Computed values

| Compound | Space group | Method | Result |
|---|---|---|---|
| AgCu4Al3 | P3m1 | DFT-PBEsol | volume of the conventional unit cell (8 atoms) 109.2 Å³ |
| AgInSTe | I212121 | DFT-r2SCAN | volume of the conventional unit cell 463.2 Å³; number of atoms in the cell 16; volume per atom 28.95 Å³ |
| tetragonal InNiCu$_2$ | P4/nmm, no. 129 | PET-OMat-S (machine-learned potential) | volume of the conventional unit cell (Z = 2) 110.3 Å³ |
| rutile TiO2 | P42/mnm | r2SCAN+U | volume of the conventional unit cell 62.70 Å³; number of formula units Z 2 |
| monoclinic CoSc$_5$ | C2/m, no. 12 | r2SCAN+rVV10 | volume of the conventional unit cell 255.9 Å³; number of atoms in the cell 12 |
| monoclinic GaYCO | C2/m, no. 12 | DFT-PBEsol | volume of the conventional unit cell (Z = 4) 215.0 Å³; volume per atom 13.44 Å³ |
| monoclinic K$_4$HClBr$_2$ | P2/m, no. 10 | PET-OMAD-S (machine-learned potential) | volume of the conventional unit cell (8 atoms) 249.3 Å³ |
| Cs2KHS2O8 | C2/m | DFT-r2SCAN | volume of the conventional unit cell (28 atoms) 475.4 Å³ |
| rhombohedral ZnHf$_2$N | R-3m, no. 166 | optB86b-vdW | volume of the conventional unit cell (hexagonal axes, 12 atoms) 183.8 Å³ |
| triclinic C$_{26}$H$_{38}$N$_6$S$_2$ | P-1, no. 2 | r2SCAN+rVV10 | volume of the conventional unit cell (Z = 1) 624.2 Å³ |
| κ-Al$_2$O$_3$ | - | rigid-ion Morse (force field) | volume of the conventional unit cell 347.0 Å³; number of formula units Z 8 |
| hexagonal Pb$_3$Sn$_5$Ru | P-62m, no. 189 | HISS | volume of the conventional unit cell (9 atoms) 234.1 Å³ |
| trigonal DyLi$_3$Sb$_2$ | P-3m1, no. 164 | DFT-r2SCAN | volume of the conventional unit cell (6 atoms) 127.7 Å³ |
| monoclinic Os$_2$Ca$_2$Ge$_2$C | C2/m, no. 12 | DFT-PBEsol | volume of the conventional unit cell 248.8 Å³; number of atoms in the cell 14; volume per atom 17.77 Å³ |
| monoclinic SnZn$_2$SeS$_3$ | Cm, no. 8 | DFT-r2SCAN | volume of the conventional unit cell 322.8 Å³; number of formula units Z 2 |
| HfW2Si2C5 | R3m | DFT-HSE06 | volume of the conventional unit cell (hexagonal axes, Z = 3) 370.7 Å³ |
| orthorhombic GaBAsSb | I2$_1$2$_1$2$_1$, no. 24 | DFT-r2SCAN | volume of the conventional unit cell 324.0 Å³; number of formula units Z 4 |
| monoclinic RhInBr$_6$ | C2, no. 5 | r2SCAN+D3(BJ) | volume of the conventional unit cell 459.0 Å³; number of formula units Z 2; volume per atom 28.69 Å³ |
| trigonal GeCl$_2$ | P-3m1, no. 164 | LDA+U | volume of the conventional unit cell (3 atoms) 71.33 Å³ |
| hexagonal AgAu$_2$Y$_3$Cd$_3$ | P-62m, no. 189 | HSEsol+SOC | volume of the conventional unit cell (Z = 1) 197.8 Å³ |
| PdHf2O5 | P-1 | DFT-r2SCAN | volume of the conventional unit cell (64 atoms) 763.5 Å³; volume per atom 11.93 Å³ |
| tetragonal TiBaO$_3$ | P4mm, no. 99 | rev-vdW-DF2 | volume of the conventional unit cell 64.60 Å³; number of atoms in the cell 5 |
| trigonal BeCaSbH | P3m1, no. 156 | DFT-PBEsol | volume of the conventional unit cell 66.68 Å³; number of atoms in the cell 4 |
| Bi2Se3 | R-3 | DFT-r2SCAN | volume of the conventional unit cell (hexagonal axes) 968.4 Å³; number of atoms in the cell 30 |